Compound; Space group; Theory; Resistivity rise at 300 K [% per K]; Resistivity at 77 K [μΩ cm]; Resistivity of 8nm wire along best of three axes at 300 K [μΩ cm]; Current weighted mean free path at 300 K [nm]; Drude lifetime at 300 K [fs]; Electronic thermal conductivity by Wiedemann Franz at 300 K [W/(m K)]
ZrGeSb; P4/nmm; PBEsol + spin-orbit coupling; 0.37; 3.0; 36; 9.6; 13; 35